First-principles data

Crystal; Space group; Theory; Remark; Result
In2AlP2As; P3m1; GGA-PBE; -; "unit-cell volume 152.6 Å³; number of formula units Z 1"
Ru4Zr3HfSb4; P-43m, no. 215; DFT-LDA; -; "unit-cell volume 241.8 Å³; number of formula units Z 1"
Pd4RuTa; F-43m, no. 216; HISS; -; "unit-cell volume 374.6 Å³; number of formula units Z 4"
Ga6N2As3Sb; Pmm2, no. 25; GGA-PBEsol; -; unit-cell volume (Z = 1) 227.1 Å³
ZrTiSnS6; P3m1; PET-OMAD-S+D3(BJ) (machine-learned potential); -; "unit-cell volume 175.6 Å³; number of atoms in the cell 9"
Al3Cd3Sb3SO2; Cm, no. 8; HISS; -; "unit-cell volume 568.2 Å³; number of formula units Z 2"
ScSb3Se4S2; Pm, no. 6; r²SCAN+D3(BJ); -; "unit-cell volume 258.9 Å³; number of formula units Z 1; volume per atom 25.89 Å³"
SrAlO2F; Pna21; r²SCAN; -; "unit-cell volume 822.6 Å³; number of formula units Z 12"
C2H6O6; P21/c, no. 14; rVV10; -; "unit-cell volume 230.9 Å³; number of formula units Z 2"
Al3NiRh2; P4/mmm, no. 123; HSE; -; unit-cell volume (Z = 1) 75.96 Å³
Na3BaO8; I4/mmm, no. 139; r²SCAN; -; "unit-cell volume 337.4 Å³; number of formula units Z 2"
Mg2ZnF6; Pnnm; r²SCAN; -; unit-cell volume (Z = 2) 207.2 Å³
AlMnCrNb; F-43m, no. 216; r²SCAN; -; "unit-cell volume (Z = 4) 222.7 Å³; volume per atom 13.92 Å³"
NpNaRbCl6; P-31c, no. 163; r²SCAN+rVV10; -; "unit-cell volume 586.8 Å³; number of atoms in the cell 18"
Ag3In3N2Bi2; P4mm, no. 99; GGA-PBE; -; "unit-cell volume (Z = 1) 222.7 Å³; volume per atom 22.27 Å³"
CuTiZr; P4/nmm, no. 129; r²SCAN+rVV10; -; "unit-cell volume 101.8 Å³; number of atoms in the cell 6"
ScCs3I6; Fm-3m, no. 225; GGA-PBE; -; "unit-cell volume 2225 Å³; number of atoms in the cell 40"
AlAgTeSe; I212121, no. 24; HSE; -; "unit-cell volume 443.6 Å³; number of atoms in the cell 16; volume per atom 27.73 Å³"
Sr2RbAsI2; P-6m2, no. 187; PET-MAD-S 1.6 (machine-learned potential); -; "unit-cell volume 236.3 Å³; number of formula units Z 1"
Hf5Ca2O12; P-1, no. 2; r²SCAN; -; "unit-cell volume 236.9 Å³; number of formula units Z 1; volume per atom 12.47 Å³"
Cu2AgYSr2O7; Ima2, no. 46; r²SCAN; -; "unit-cell volume (52 atoms) 674.4 Å³; volume per atom 12.97 Å³"
GeSb2Te4; R3m, no. 160; vdW-DF-cx; -; unit-cell volume (hexagonal axes, Z = 3) 636.5 Å³
C30H36Cl4Mn2N6; P-1, no. 2; r²SCAN+rVV10; -; unit-cell volume (78 atoms) 786.2 Å³
Mo2HfO6; P21, no. 4; r²SCAN; -; "unit-cell volume 416.2 Å³; number of atoms in the cell 36"
GaZn3NaO5; P1, no. 1; r²SCAN; -; "unit-cell volume (10 atoms) 122.4 Å³; volume per atom 12.24 Å³"
SiSe2; Ibam, no. 72; r²SCAN+D3(BJ); doubtful: it relaxed to a cell whose proportions differ from the given one's by over 8%; unit-cell volume (12 atoms) 336.4 Å³
Zn5CuNi2; I4/mmm, no. 139; SG4; -; "unit-cell volume 195.8 Å³; number of atoms in the cell 16"
ScNb5Ru6; P2/m; r²SCAN; -; "unit-cell volume (Z = 1) 189.5 Å³; volume per atom 15.79 Å³"
Pd5Ni3Se; Amm2, no. 38; r²SCAN; -; "unit-cell volume 260.5 Å³; number of formula units Z 2"
Pb2TiNbO6; P4/mmm; r²SCAN; -; unit-cell volume (Z = 1) 128.3 Å³
IrAgS2; R-3m, no. 166; DFT-LDA; -; "unit-cell volume (hexagonal axes) 197.5 Å³; number of atoms in the cell 12; volume per atom 16.46 Å³"
rock-salt InN; Fm-3m, no. 225; GGA-PBEsol; -; unit-cell volume (8 atoms) 99.92 Å³